Compound	Space group	Theory	Remark	net magnetic moment μ [μ_B/atom]
Fe₂Co₃IrSi₂	P-4m2	DFT (r2SCAN)	-	1.5
ScO(OH)	R3m	r²SCAN+rVV10	-	0.0
copper iron selenide (CuFeSe₂)	I-42d	DFT (r2SCAN)	-	0.0
Ti2CdB2	P63/mmc	DFT (r2SCAN)	-	0.0
Re₄Tc	R-3m	DFT (r2SCAN)	-	0.0
LiCaCrF6	P-31c	r²SCAN+U	the magnetic order is undecided	0.3
K₄H₃(BH₄)	R3m	r²SCAN+rVV10	-	0.0
cadmium orthosilicate (Cd₂SiO₄)	I-4	hybrid DFT (HSE06)	-	0.0
LaBiO2Cl2	P4/nmm	r²SCANh	-	0.0
beta-gallium oxyhydroxide	Pmn2₁	r²SCAN+U	-	0.0
CaFeO3	R-3c	DFT (r2SCAN)	-	0.8
PrPdPtB	P3₂12	DFT (PBE)	4f moments left out	0.0
CaAuGa₃	I4mm	DFT (r2SCAN)	-	0.0
(H₃O)H₂PO₃	P1	r²SCAN+rVV10	-	0.0
K4PtS2	R-3m	hybrid DFT (HSE06)	-	0.0
Pt₂TeI₂	I-4m2	r²SCAN+D4	-	0.0